DFT results

[r2SCAN] MgBa2H6 (No. 164): magnitude of e²qQ/h at the Mg site = 3.80 MHz, highest Mg NQR frequency = 1.14 MHz, electric field gradient V_zz at H = 0.26 ×10²¹ V/m², electric field gradient asymmetry η at the hydrogen nucleus = 0.25, magnitude of e²qQ/h at the H site = 0.018 MHz, highest H NQR frequency = 0.015 MHz
[HSE06] SnCuInS3 (No. 11) (remark: doubtful): electron effective mass = 0.60 m_e
[LDA] In2Ga5Sb7 (R3m) (remark: doubtful: it includes the strain energy of another functional's geometry): formation enthalpy = -0.11 eV per atom
[MACE-MPA-0 (machine-learned potential)] NbPb2O4 (No. 139): formation enthalpy = -1.79 eV per atom
[vdW-DF3-opt2] Cd2SrN2 (No. 164): compression modulus = 94 GPa
[r2SCAN] tetragonal CsHF2(101) surface, a half-occupied layer of Cs termination above F: outward shift δz of outer Cs atoms with respect to mid-slab = -0.06 Å
[r2SCAN with spin–orbit coupling] BiTl3O3 (No. 11): r²SCAN energy gap with spin-orbit interaction = 1.19 eV
[r2SCAN] Ti3La6O2 (No. 139) (remark: without LO-TO splitting): highest phonon wavenumber at q = 0 (without LO–TO splitting) = 398 cm-1
[r2SCAN with HSE06 band edges] ZrHf7O16 (No. 2), aluminum on the hafnium site (Al_Hf), on the 2i (0.33, 0.09, 0.97) site: zero-phonon energy for electron capture at a centre of charge 0 = 4.48 eV, Franck–Condon shift for electron capture at charge 0 = 1.23 eV, average vibrational quantum for electron capture by a centre of charge 0 = 52 meV, HR factor S, lower limit (e⁻ capture, charge state 0) = 23.6, configuration-coordinate crossing-point barrier for electron capture by the 0 charge state = 2.14 eV, E_em (radiative e⁻ capture, initial charge 0) = 3.25 eV
[r2SCAN] CuMg2N2 (No. 12): frequency of the lowest Γ-point optical mode (negative values denote imaginary frequencies) = 120.9 cm-1
[r2SCAN] Ta2O5 (No. 5): electron effective mass = 1.20 m_e
[PET-MAD-S 1.6+D3(BJ) (machine-learned potential)] Ga4TeSeS2 (No. 160): G_Hill = 20.54 GPa, Hill-averaged Young's modulus = 51.15 GPa, C11 = 97.94 GPa, C12 = 25.23 GPa, C13 = 11.82 GPa, C33 = 40.18 GPa
[MS0] beta-Mo2ZrO8: strong optical absorption onset E_onset at 10 μm⁻¹ = 3.665 eV, reflectance (589 nm) = 17.35 %, real part of the complex refractive index at 589 nm = 2.428, extinction coefficient k at 589 nm = 0.000, real part of the complex refractive index at 193 nm = 2.014, extinction coefficient k at 193 nm = 1.239
[r2SCAN+U] V3ZnO8 (No. 45): rigidity modulus = 46 GPa, E-modulus = 122 GPa
[r2SCAN] GaCuGeS4 (No. 82): calculated E_g = 1.27 eV
[PBE+U] spinel V2CuS4: spin magnetic moment of Cu = 0.18 Bohr magnetons, spin magnetic moment of V = 1.70 Bohr magnetons